Computed values

Formula  Symmetry  System  Method  Remark  Transverse speed of sound in a polycrystal [km/s]  Elastic Debye temperature [K]
YCuSe2  P2/m  -  DFT (PBEsol)  -  2.288  270.6
ordered Mg₀.₅Hg₀.₅SnAs₁.₅P₀.₅  P1  -  MACE-MPA-0 (machine-learned potential)  -  1.655  182.8
Al₃Fe₄Si  P4/mmm  -  DFT (r2SCAN)  doubtful: it relaxed to a cell whose proportions differ from the given one's by over 8%  4.135  600.3
NbFeGe₂  P4/nmm  -  DFT (r2SCAN)  -  3.286  438.4
GaNi₈  I4/mmm  -  DFT (r2SCAN)  -  3.197  481.8
Hg2Zn3Se2STe2  P1  P1 order with 59% unlike pairs  Stillinger-Weber (force field)  -  1.949  218.7
TiIr  Cmmm  -  DFT (PBEsol)  -  2.425  332.4
SrEu3Mg4  P4/mmm  -  hybrid DFT (HSE06)  -  1.918  191.9
ordered Cd₀.₂₅Hg₀.₇₅S₀.₂₅Se₀.₂₅Te₀.₅  Amm2  -  PET-OMAD-S (machine-learned potential)  -  1.208  130.0
ordered Sr₀.₇₅Ca₀.₂₅O  P4̄3m  -  rigid-ion Morse (force field)  -  1.304  158.1
HgLi₂SiSe₄  Ama2  -  PET-OMAD-S (machine-learned potential)  -  1.584  183.9
TiAg₂Cs₂S₄  C222  -  hybrid DFT (HSE06)  -  1.648  178.2
ScAsO₄ (scandium orthoarsenate)  P2₁/c  -  DFT (r2SCAN)  -  4.974  753.3
Mg2ZnHgSe2Te2  Amm2  -  MACE-MPA-0 (machine-learned potential)  -  1.771  189.1
HfYNO₂  I2₁2₁2₁  -  DFT (PBEsol)  -  2.778  397.7
ordered ZnZr₀.₅Ti₀.₅SnO₅  Cm  -  rigid-ion Morse (force field)  -  3.655  519.5